Calculated properties

* Ti2TaZn (space group No. 123): r2SCAN interband part of Im ε(ω) at a photon energy of 3 eV 14, interband part of Im ε(ω) at a photon energy of 5 eV 9.5
* SrCdSi (space group No. 194): r2SCAN interband part of Im ε(ω) at a photon energy of 0.5 eV 0.19, interband part of Im ε(ω) at a photon energy of 0.75 eV 0.02, interband part of Im ε(ω) at a photon energy of 1 eV 0.09, interband part of Im ε(ω) at a photon energy of 1.25 eV 16, interband part of Im ε(ω) at a photon energy of 1.5 eV 26, interband part of Im ε(ω) at a photon energy of 2 eV 29
* Ti8Si (space group No. 139): r2SCAN interband part of Im ε(ω) at a photon energy of 3 eV 17, interband part of Im ε(ω) at a photon energy of 5 eV 6.9
* YScAuIn (space group No. 216): r2SCAN interband part of Im ε(ω) at a photon energy of 3 eV 14, interband part of Im ε(ω) at a photon energy of 5 eV 9.4
* HfTaCr4 (space group No. 216): r2SCAN interband part of Im ε(ω) at a photon energy of 3 eV 20, interband part of Im ε(ω) at a photon energy of 5 eV 7.8
* ZrPtGa (space group P-62m): r2SCAN interband part of Im ε(ω) at a photon energy of 3 eV 16, interband part of Im ε(ω) at a photon energy of 5 eV 13
* Ba2AgAuAs2 (space group P-6m2): r2SCAN+rVV10 interband part of Im ε(ω) at a photon energy of 0.5 eV 7.0, interband part of Im ε(ω) at a photon energy of 0.75 eV 6.8, interband part of Im ε(ω) at a photon energy of 1 eV 5.2, interband part of Im ε(ω) at a photon energy of 1.25 eV 4.5, interband part of Im ε(ω) at a photon energy of 1.5 eV 6.4, interband part of Im ε(ω) at a photon energy of 2 eV 11
* Ti8Ga4CN3 (space group No. 164): r2SCAN interband part of Im ε(ω) at a photon energy of 0.5 eV 45, interband part of Im ε(ω) at a photon energy of 0.75 eV 33, interband part of Im ε(ω) at a photon energy of 1 eV 30, interband part of Im ε(ω) at a photon energy of 1.25 eV 25, interband part of Im ε(ω) at a photon energy of 1.5 eV 22, interband part of Im ε(ω) at a photon energy of 2 eV 22
* Hf2NbC3 (space group No. 62): r2SCAN interband part of Im ε(ω) at a photon energy of 0.5 eV 58, interband part of Im ε(ω) at a photon energy of 0.75 eV 20, interband part of Im ε(ω) at a photon energy of 1 eV 11, interband part of Im ε(ω) at a photon energy of 1.25 eV 7.8, interband part of Im ε(ω) at a photon energy of 1.5 eV 6.6, interband part of Im ε(ω) at a photon energy of 2 eV 7.5
* Zr2CrIn (space group No. 123): r2SCAN interband part of Im ε(ω) at a photon energy of 3 eV 22, interband part of Im ε(ω) at a photon energy of 5 eV 11
* ZrZnGe2 (space group No. 129): r2SCAN interband part of Im ε(ω) at a photon energy of 0.5 eV 66, interband part of Im ε(ω) at a photon energy of 0.75 eV 47, interband part of Im ε(ω) at a photon energy of 1 eV 30, interband part of Im ε(ω) at a photon energy of 1.25 eV 28, interband part of Im ε(ω) at a photon energy of 1.5 eV 32, interband part of Im ε(ω) at a photon energy of 2 eV 27
* Au2ZnBi (space group P21/m): r2SCAN interband part of Im ε(ω) at a photon energy of 0.5 eV 95, interband part of Im ε(ω) at a photon energy of 0.75 eV 64, interband part of Im ε(ω) at a photon energy of 1 eV 49, interband part of Im ε(ω) at a photon energy of 1.25 eV 37, interband part of Im ε(ω) at a photon energy of 1.5 eV 29, interband part of Im ε(ω) at a photon energy of 2 eV 24
* Ru2GaAs (space group P4/mmm): r2SCAN interband part of Im ε(ω) at a photon energy of 0.5 eV 20, interband part of Im ε(ω) at a photon energy of 0.75 eV 9.2, interband part of Im ε(ω) at a photon energy of 1 eV 8.0, interband part of Im ε(ω) at a photon energy of 1.25 eV 10, interband part of Im ε(ω) at a photon energy of 1.5 eV 12, interband part of Im ε(ω) at a photon energy of 2 eV 16
* Zr4RhAg (space group Cmmm): r2SCAN interband part of Im ε(ω) at a photon energy of 3 eV 14, interband part of Im ε(ω) at a photon energy of 5 eV 10
* LaRh3Sn2 (space group No. 183): r2SCAN interband part of Im ε(ω) at a photon energy of 3 eV 9.4, interband part of Im ε(ω) at a photon energy of 5 eV 11
* Y6Ni2Cu (space group No. 71): r2SCAN interband part of Im ε(ω) at a photon energy of 0.5 eV 66, interband part of Im ε(ω) at a photon energy of 0.75 eV 49, interband part of Im ε(ω) at a photon energy of 1 eV 38, interband part of Im ε(ω) at a photon energy of 1.25 eV 29, interband part of Im ε(ω) at a photon energy of 1.5 eV 26, interband part of Im ε(ω) at a photon energy of 2 eV 19
* Ag3GaAl6 (space group No. 164): r2SCAN interband part of Im ε(ω) at a photon energy of 3 eV 9.4, interband part of Im ε(ω) at a photon energy of 5 eV 2.1
* SrIrZn3 (space group No. 129): r2SCAN interband part of Im ε(ω) at a photon energy of 3 eV 7.8, interband part of Im ε(ω) at a photon energy of 5 eV 6.4
* SrLaZn4 (space group No. 44): r2SCAN interband part of Im ε(ω) at a photon energy of 0.5 eV 87, interband part of Im ε(ω) at a photon energy of 0.75 eV 63, interband part of Im ε(ω) at a photon energy of 1 eV 39, interband part of Im ε(ω) at a photon energy of 1.25 eV 32, interband part of Im ε(ω) at a photon energy of 1.5 eV 27, interband part of Im ε(ω) at a photon energy of 2 eV 15
* Eu3Ga5 (space group No. 63): r2SCAN interband part of Im ε(ω) at a photon energy of 0.5 eV 44, interband part of Im ε(ω) at a photon energy of 0.75 eV 39, interband part of Im ε(ω) at a photon energy of 1 eV 26, interband part of Im ε(ω) at a photon energy of 1.25 eV 23, interband part of Im ε(ω) at a photon energy of 1.5 eV 23, interband part of Im ε(ω) at a photon energy of 2 eV 23
* Ba2Pd6BP (space group No. 166): r2SCAN interband part of Im ε(ω) at a photon energy of 0.5 eV 76, interband part of Im ε(ω) at a photon energy of 0.75 eV 38, interband part of Im ε(ω) at a photon energy of 1 eV 17, interband part of Im ε(ω) at a photon energy of 1.25 eV 14, interband part of Im ε(ω) at a photon energy of 1.5 eV 11, interband part of Im ε(ω) at a photon energy of 2 eV 17
* Ti3Rh2Ir (space group No. 123): r2SCAN interband part of Im ε(ω) at a photon energy of 0.5 eV 84, interband part of Im ε(ω) at a photon energy of 0.75 eV 33, interband part of Im ε(ω) at a photon energy of 1 eV 27, interband part of Im ε(ω) at a photon energy of 1.25 eV 28, interband part of Im ε(ω) at a photon energy of 1.5 eV 28, interband part of Im ε(ω) at a photon energy of 2 eV 24
* Y4SnSeS2 (space group P2/m): r2SCAN interband part of Im ε(ω) at a photon energy of 3 eV 7.9, interband part of Im ε(ω) at a photon energy of 5 eV 5.7
* Sr5In6 (space group P-6m2): r2SCAN interband part of Im ε(ω) at a photon energy of 3 eV 9.8, interband part of Im ε(ω) at a photon energy of 5 eV 4.1
* Sr2Pt5Ge4 (space group Fmmm): r2SCAN interband part of Im ε(ω) at a photon energy of 0.5 eV 64, interband part of Im ε(ω) at a photon energy of 0.75 eV 39, interband part of Im ε(ω) at a photon energy of 1 eV 26, interband part of Im ε(ω) at a photon energy of 1.25 eV 23, interband part of Im ε(ω) at a photon energy of 1.5 eV 17, interband part of Im ε(ω) at a photon energy of 2 eV 12
* CaZrIr2 (space group P4/mmm): r2SCAN interband part of Im ε(ω) at a photon energy of 3 eV 10, interband part of Im ε(ω) at a photon energy of 5 eV 15
* ScAlSi (space group No. 189): r2SCAN interband part of Im ε(ω) at a photon energy of 3 eV 18, interband part of Im ε(ω) at a photon energy of 5 eV 9.2
* CaYCuSi3 (space group Fmmm): r2SCAN interband part of Im ε(ω) at a photon energy of 0.5 eV 26, interband part of Im ε(ω) at a photon energy of 0.75 eV 17, interband part of Im ε(ω) at a photon energy of 1 eV 13, interband part of Im ε(ω) at a photon energy of 1.25 eV 9.7, interband part of Im ε(ω) at a photon energy of 1.5 eV 14, interband part of Im ε(ω) at a photon energy of 2 eV 17
* CaRhSn3 (space group No. 107): r2SCAN interband part of Im ε(ω) at a photon energy of 0.5 eV 57, interband part of Im ε(ω) at a photon energy of 0.75 eV 40, interband part of Im ε(ω) at a photon energy of 1 eV 55, interband part of Im ε(ω) at a photon energy of 1.25 eV 40, interband part of Im ε(ω) at a photon energy of 1.5 eV 20, interband part of Im ε(ω) at a photon energy of 2 eV 18
* K2PaTe3O12 (space group No. 166): r2SCAN interband part of Im ε(ω) at a photon energy of 0.5 eV 0.00, interband part of Im ε(ω) at a photon energy of 0.75 eV 0.00, interband part of Im ε(ω) at a photon energy of 1 eV 0.00, interband part of Im ε(ω) at a photon energy of 1.25 eV 0.01, interband part of Im ε(ω) at a photon energy of 1.5 eV 0.06, interband part of Im ε(ω) at a photon energy of 2 eV 0.24
* La2ScIn (space group No. 123): r2SCAN interband part of Im ε(ω) at a photon energy of 0.5 eV 71, interband part of Im ε(ω) at a photon energy of 0.75 eV 48, interband part of Im ε(ω) at a photon energy of 1 eV 36, interband part of Im ε(ω) at a photon energy of 1.25 eV 45, interband part of Im ε(ω) at a photon energy of 1.5 eV 34, interband part of Im ε(ω) at a photon energy of 2 eV 18
* RuCuSn4 (space group No. 140): r2SCAN interband part of Im ε(ω) at a photon energy of 3 eV 23, interband part of Im ε(ω) at a photon energy of 5 eV 11